At the r2SCAN meta-GGA level, Sc₇NbN₈ in Fm3̄m shows a cell volume V of 715.5 Å³ and a number of formula units Z of 4.

According to r2SCAN meta-GGA, Li₃Pd₄Ge in I4/mmm has a cell volume V of 210.7 Å³ and a number of formula units Z of 2.

According to HISS, FrRbAg₂Te₂ in P3̄m1 has a cell volume V of 221.8 Å³ and a number of formula units Z of 1.

At the r2SCAN meta-GGA level, BaLa2(Te3O8)(TeO3)2 in C2/c shows a cell volume V of 1469 Å³, a number of atoms in the cell of 88 and a volume per atom of 16.69 Å³.